When BaGe3O9Sn (space group P-6c2) is calculated with DFT-r2SCAN (remark: signs depend on the cell's orientation), the r22 (ionic) is -0.67 pm/V.
When BaAg2AlS4 (space group I222) is calculated with DFT-r2SCAN, the cell volume per atom is 22.9 Å^3/atom.
We ran r2SCAN+rVV10 on NpIBrF (space group R3m) and found that its m(Np) is 3.51 μ_B.
When Fe2ORh (space group P3m1) is calculated with DFT-r2SCAN, the calculated density is 7.86 g cm⁻³.
When melt-quenched amorphous Ge47In19Se34 is calculated with r2SCAN+rVV10 (remark: a learned potential made the glass), the mass density (ρ) is 5.36 g cm⁻³.
We ran r2SCAN+D3(BJ) on C4H10Se (space group P21) (at 3 GPa) and found that its cell volume per atom is 7.7 Å^3/atom.
When InPd2Sr6 (space group Immm) is calculated with DFT-r2SCAN, the Drude plasma frequency is 2.18 eV, the root mean square (RMS) electron velocity on the Fermi surface is 3.04 ×10⁵ m/s, the bulk resistivity × electron mean free path is 36.1 ×10⁻¹⁶ Ω m², the minimum plasma frequency is 1.68 eV, the maximum plasma frequency is 2.70 eV and the product of bulk resistivity and mean free path (ρ_0λ) along the optimal axis is 28.5 ×10⁻¹⁶ Ω m².
We ran DFT-r2SCAN on Cu7P (space group Fm-3m) and found that its average net Bader charge per Cu atom is 0.08 e and its average net Bader charge per P atom is -0.53 e.
We ran r2SCAN+rVV10 on AgBaSe3Y (space group Cmcm) and found that its vibrational free energy at 50 K is 21 meV/atom, its vibrational free energy at 100 K is 15 meV/atom, its vibrational free energy at 200 K is -12 meV/atom, its vibrational free energy at 298 K is -50 meV/atom, its vibrational free energy at 600 K is -211 meV/atom and its vibrational free energy at 1000 K is -484 meV/atom.
When the F–Al complex (FO–AlGe) in quartz-type germanium dioxide is calculated with DFT-r2SCAN, the E_bind (energy cost of separating the pair) for Al(Ge)^0 + F(O)^+ → (Al(Ge)–F(O))^+ is 0.67 eV and the E_bind (energy cost of separating the pair) for Al(Ge)^- + F(O)^+ → (Al(Ge)–F(O))^0 is 1.47 eV.
When LiV2N3 (space group P-3m1) is calculated with a learned potential, on a structure that the potential relaxed and DFT didn't, the MLIP-relaxed volume (no DFT relaxation) is 8.69 Å^3/atom, the energy of formation ΔE_f from a machine-learned interatomic potential at the geometry optimized with that potential rather than DFT is -0.867 eV/atom and the energy relative to competing phases from a machine-learning potential, on a geometry optimized with the potential but not with DFT is 123 meV/atom.
When BaIr2O6 (space group R3) is calculated with DFT-r2SCAN, the bulk modulus B_0 is 90 GPa.
We ran r2SCAN+rVV10 with HSE06 band edges on antisite S on the F sublattice (SF) in BiFS2Sr (space group P4/nmm) (remark: By its imaginary polar vibration the perfect crystal would distort at 0 K, and these numbers are for the undistorted form) and found that its unpaired electron count at charge +3 is 0.00, its unpaired electron count at charge +2 is 1, its unpaired electron count at charge +1 is 0.00 and its unpaired electron count at charge -1 is 0.00.
We ran r2SCAN with HSE06 band edges on a vacancy on the Mg sublattice (VMg) in hexagonal magnesium boron nitride (Wyckoff position 4f (1/3, 2/3, 0.12), most favorable growth conditions for the defect) and found that its defect formation energy at the valence band maximum (q = 0) is 4.54 eV, its defect formation energy at the valence band maximum (q = -1) is 4.93 eV and its defect formation energy at the valence band maximum (q = -2) is 6.62 eV.
When Cu2O(SO4) (dolerophanite, C2/m) is measured, the density is 4.16 g/cm³ (single crystal, calculated from X-ray cell). We ran r2SCAN+U on copper oxysulfate (space group Pnnm) and found that its energy above hull (E_hull) is 64 meV/atom and its calculated density is 3.86 g cm⁻³.
We ran r2SCAN+rVV10 on BBiSe4Sr (space group C2/m) and found that its Bi 6s orbital occupancy per atom is 1.9, its Bi 6s-band center vs. VBM (occupied states) is -10.43 eV, its Bi 6p orbital occupancy per atom is 2.4, its B 2p orbital occupancy per atom is 2.3, its Se 4p orbital occupancy per atom is 4.6 and its Se 4p-band center vs. VBM (occupied states) is -2.34 eV.
When C2CoGd (space group Cc) is calculated with DFT-r2SCAN, the formation energy is -0.41 eV/atom.
We ran DFT-r2SCAN on InSc3Zn (space group Cmcm) and found that its magnetization is 0.21 T and its spin polarization at the Fermi level is 9 %.
We ran HSE06+SOC on electrons in MgS (space group R3m) and found that its (PF/τ)_max (300 K) is 2.1 ×10¹⁰ W/(m K² s).
When Fe2TiGa (space group Fm-3m) is calculated with DFT-r2SCAN, the fractional change in magnetic moment per fractional change in volume is 1.44 and the bulk modulus −V(∂P/∂V) is 119 GPa.
We ran DFT-r2SCAN on BaBiFeO6Sr (space group F-43m) and found that its avg. spin mag. moment per Fe (own + induced) is 4.74 μ_B.
We ran DFT-r2SCAN on the (0001) surface of SrScSi4N7 (space group P63mc) (ending in Si over SrN3 and, on the other side, ending in Sc over N) and found that its averaged surface energy E_surf is 1.95 J m⁻² and its tensile surface stress averaged over both faces and all in-plane directions is 0.0 N/m.
When AlHf2Rh5 (space group Pbam) is calculated with DFT-r2SCAN, the imaginary dielectric function ε_2 (interband only) at 3 eV is 20 and the imaginary dielectric function ε_2 (interband only) at 5 eV is 12.
When Si on Al's site in amorphous Zr2Al2O7 (mean over sites) is calculated with DFT-r2SCAN (remark: the same calculation in HSE06 failed its lab check; a learned potential made the glass), the (0/+) thermodynamic transition level above the valence band edge is 3.66 eV, the (-/0) thermodynamic transition level above the valence band edge is 3.77 eV and the (-/+) thermodynamic transition level above the valence band edge is 3.72 eV.
When AsK2S4Sr (space group P1) is calculated with r2SCAN+rVV10 shifted to the HSE06 gap, the static refractive index n(0) is 2.07, the optical dielectric constant is 4.30, the real refractive index (589 nm) is 2.19, the double refraction at long wavelengths is 0.132, the birefringence at a wavelength of 589 nm is 0.182 and the direct absorption edge (α = 1 μm⁻¹) is 2.70 eV.
We ran DFT-r2SCAN on Mg31O32Zn (space group Pm-3m) (at T = 600 K) and found that its ω at 50% κ_ph accumulation is 72 cm^-1 and its ω at 90% κ_ph accumulation is 377 cm^-1.
When AgGa2In2 (space group P4/mbm) is calculated with DFT-r2SCAN, the Bader volume averaged over Ag sites is 22.1 Å³, the Bader volume averaged over In sites is 23.6 Å³ and the Bader volume averaged over Ga sites is 18.8 Å³.
We ran DFT-PBEsol on Au3BiTe4 (space group C2/m) (fixed Ag3BiTe4 cell) and found that its D(E) averaged from about 0.2 eV below to about 0.2 eV above E_F is 0.359 states/eV per atom.
When O on Br's site in Hg2As3Br (space group C2/c) is calculated with r2SCAN+rVV10 with HSE06 band edges, the ZPL energy for hole capture by the -1 charge state is 0.79 eV, the reorganisation energy λ for hole capture by a centre of charge -1 is 0.27 eV, the mean phonon energy ħω for hole capture at q = -1 is 11 meV, the lower-bound estimate of the Huang–Rhys parameter S for hole trapping in charge state -1 is 25.9, the classical NMP hole-capture barrier (initial charge state -1) is 0.24 eV and the emission peak energy for radiative hole capture in charge state -1 is 0.51 eV.
We ran HSE06 with r2SCAN's spin-orbit shift on WSi2N4 on GaTe and found that its calculated band gap E_g of GaTe is 2.105 eV and its calculated band gap E_g of WSi2N4 is 2.730 eV.
We ran DFT-r2SCAN on rubidium hexafluorohafnate (space group P-3m1) and found that its energy above hull (E_hull) is 0.0 meV/atom, its cohesive energy per atom is 5.16 eV/atom, its calculated density is 4.99 g cm⁻³ and its formation energy per atom including spin-orbit coupling is -3.699 eV/atom.
When In3S4 (space group C2/m) is calculated with vdW-DF2 (remark: doubtful: it includes the strain energy of another functional's geometry), the formation energy is -0.55 eV/atom.